With r²SCAN, we obtain for orthorhombic Ti2Rh3Pt3 [Pmmm, no. 47] a bulk modulus K of 260 GPa.

With HSE, we obtain for orthorhombic BiInSe3 [Cmc2_1, no. 36] a clamped-ion dielectric permittivity ε(∞) of 9.95, a refr. index of 3.15, a birefringence of 0.557, a reflectivity below the band gap of 0.269 and an electronic part of the polarisability (α_el) of 25.1 Å³ per formula unit.

Calculations on monoclinic Li2HoBiS4 [P2/m, no. 10] with r²SCAN yield an electron effective mass m* of 0.44 mₑ.

With HSE, we obtain for a germanium-for-boron substitution in high-temperature Y(BH4)3 (remark: further charges may be stable) a charge-state transition level (+/−) referenced to the VBM of 4.76 eV and a charge-state transition level (+/−) under the CBM of 1.13 eV.

Calculations on hexagonal Ag3Al5 [P-6m2, no. 187] with BEEF-vdW yield a mean atomic volume of 17.1 Å^3/atom.

With r²SCAN, we obtain for tetragonal Sr2Au3Zn4Ga [P-4m2, no. 115] a reflectivity for light of wavelength 450 nm of 71 %, a reflectivity for light of wavelength 550 nm of 71 %, a reflectivity for light of wavelength 633 nm of 71 % and a reflectivity for light of wavelength 650 nm of 72 %.

Calculations on orthorhombic ScMn3Si [Cmcm, no. 63] with r²SCAN yield a mean atomic volume of 15.1 Å^3/atom.

With r²SCAN, we obtain for tetragonal Ni2RhZnN [P4/mmm, no. 123] a 3d-projected electron count per Ni site in the occupied bands of 8.8, a centroid of the occupied Ni 3d PDOS (E_F = 0) of -1.97 eV, a 4d-projected electron count per Rh site in the occupied bands of 8.3, a centroid of the occupied Rh 4d PDOS (E_F = 0) of -2.88 eV, a 3d-projected electron count per Zn site in the occupied bands of 10 and a centroid of the occupied Zn 3d PDOS (E_F = 0) of -7.38 eV.

Calculations on C12H20N6O8S2Zn [C2/m] with r2SCAN+rVV10 yield an energy above hull (E_hull) of 333 meV atom⁻¹, a cohesive energy of the solid of 4.37 eV/atom and a crystal density of 1.66 g cm⁻³.

With PBEsol on HSE06 bands with spin–orbit coupling, we obtain for electrons in CuBS2 [I-42d] an a-axis drift mobility (300 K) of 960 cm² V⁻¹ s⁻¹ and a c-axis drift mobility (300 K) of 540 cm² V⁻¹ s⁻¹.

With HSE06 with spin–orbit coupling, we obtain for hole carriers in monoclinic Li(NH3)B3H8 [Cc, no. 9] (remark: The holes are so heavy that they may hop rather than move in bands, which the calculation assumes) a thermopower at 900 K for a doping level of 1e+18 cm⁻³ of 836 μV/K, a thermopower at 900 K for a doping level of 1e+19 cm⁻³ of 637 μV/K, a thermopower at 900 K for a doping level of 1e+20 cm⁻³ of 439 μV/K and a thermopower at 900 K for a doping level of 1e+21 cm⁻³ of 241 μV/K.

Calculations on triclinic W3TeO12 [P1, no. 1] with r2SCAN+U yield a bulk modulus K of 66 GPa.

Calculations on ScAlN2(100) [wurtzite (11-20)] on a MgAl2O4(111) substrate with r2SCAN+rVV10 yield a W_sep of 2.91 J m-2, a shortest nearest-neighbour distance across the interface of 1.75 Å and an interface dipole of 2.84 eV.

Calculations on monoclinic VSBr [P2_1/m, no. 11] with r2SCAN+rVV10 yield an average Bader volume per V atom of 9.9 Å³, an average Bader volume per S atom of 26.3 Å³ and an average Bader volume per Br atom of 29.0 Å³.

With HSE, we obtain for MgAgAs-type ErNiSb (remark: 4f levels left out) a calculated energy gap of 0.42 eV.

Calculations on Fe5Si3 [Pbam] with r²SCAN yield a shortest Fe–Si distance of 2.35 Å and a nearest-neighbour Fe–Fe distance of 2.44 Å.

With r2SCAN+rVV10, we obtain for orthorhombic Ba5Sb2Te [Cmcm, no. 63] a bulk modulus K of 28 GPa.

Calculations on the (0001) surface of ScMgAu2Si2 [P-6m2] (ending in half a plane of Mg over Au) with r²SCAN yield an outward shift δz of outer Mg atoms with respect to mid-slab of -0.38 Å.

Calculations on hexagonal Y3Cu2Ag3 [P-62m, no. 189] with r²SCAN yield an E_f of -0.25 eV/atom.

Calculations on monoclinic Hf4RhPd3 [Pm, no. 6] with r²SCAN yield a shear modulus of elasticity of 35.9 GPa, a Young's modulus (Y) of 100 GPa, a Poisson's ratio (μ) of 0.39, a crystal density of 12.9 g cm⁻³, a hydrostatic bulk modulus of 149 GPa and a Ranganathan–Ostoja-Starzewski anisotropy index of 1.8.

With r2SCAN+U, we obtain for tetragonal Sr2MnTiO6 [P4/mmm, no. 123] a mean atomic volume of 11.5 Å^3/atom.

With r²SCAN, we obtain for orthorhombic Rb2MoO3(SeO3) [Pnma, no. 62] (temperature: 300 K) a κ_lat of 0.76 W/m-K, a lattice thermal conductivity without isotope scattering of 0.78 W/m-K, a lattice thermal conductivity κ_L for 100 nm grains of 0.72 W/m-K, a thermal diffusivity due to phonons of 0.41 mm²/s and a constant-volume heat capacity of 1.87 MJ/(m³ K).

With r²SCAN, we obtain for hexagonal Zr3Ta3FeGa2 [P-62m, no. 189] a density of states at the Fermi level with spin-orbit coupling of 0.74 per eV per atom.

Calculations on UPdGa [P-62m] with r²SCAN yield a V_zz(Ga) of 3.89 ×10²¹ V/m², a (V_xx − V_yy)/V_zz at the Ga site of 0.76, an absolute value of eQV_zz/h at the gallium nucleus of 16.1 MHz and a highest Ga NQR frequency of 8.79 MHz.

Calculations on cubic TiRuOsGe [F-43m, no. 216] with HSE yield a calculated energy gap of 0.68 eV.

Calculations on tetragonal Ba12Fe14O33 [I-4, no. 82] with r2SCAN+U yield a maximum on-site magnetic moment of 3.71 μ_B, a μ_0M of 0.10 T and an energy change from FM to the most stable non-FM ordering of -249 meV per magnetic atom.

With r2SCAN with spin–orbit coupling, we obtain for hole carriers in orthorhombic LiMgVO4 [Cmcm, no. 63] a thermopower at room temperature for a doping level of 1e+18 cm⁻³ of 605 μV/K, a thermopower at room temperature for a doping level of 1e+19 cm⁻³ of 408 μV/K, a thermopower at room temperature for a doping level of 1e+20 cm⁻³ of 221 μV/K and a thermopower at room temperature for a doping level of 1e+21 cm⁻³ of 97 μV/K.

Calculations on the single-layer WS2/Os(0001) interface with r2SCAN+rVV10 with HSE06 band edges (remark: this method failed a lab check: a barrier's change between two contacts, against spectra) yield a Schottky barrier Φ_n of 0.688 eV and a Schottky barrier Φ_p of 1.379 eV.

Calculations on rhombohedral Ti2PdC [R-3m, no. 166] with r²SCAN yield an absolute value of eQV_zz/h at the palladium nucleus of 126 MHz, a highest Pd NQR frequency of 37.9 MHz, a V_zz(C) of 0.18 ×10²¹ V/m² and a (V_xx − V_yy)/V_zz at the C site of 0.00.

With r2SCAN+D3(BJ)-ATM, we obtain for orthorhombic Ga3NPSb [Imm2, no. 44] a near-Fermi-level density of states (DOS, window half-width ≈ 0.2 eV) of 0.172 states/eV per atom.

Calculations on an oxygen vacancy in tetragonal Li5TlO4 [P4_2/nmc, no. 137] (8g (0.25, 0.64, 0.02), in the defect's most favourable growth limit) with r2SCAN with HSE06 band edges (remark: further charges may be stable) yield a formation energy in the +2 charge state with the Fermi level at the valence band maximum of -1.98 eV, a formation energy in the +1 charge state with the Fermi level at the valence band maximum of -0.72 eV and a formation energy in the 0 charge state with the Fermi level at the valence band maximum of 0.93 eV.

Calculations on HSbS2 [C2/m] (+1.6% biaxial strain in the (010) plane) with BEEF-vdW yield a frequency of the lowest Γ-point optical mode (negative values denote imaginary frequencies) of -45.23 cm^-1.